Q: What does r²SCAN+U give for Cu2GeO4 (P42/mcm)?
A: The maximum altermagnetic splitting ΔE_max is 0.31 eV, the average altermagnetic spin splitting is 0.029 eV and the energy gain of the most stable altermagnetic configuration over the lowest non-altermagnetic one is 1.4 meV per magnetic atom.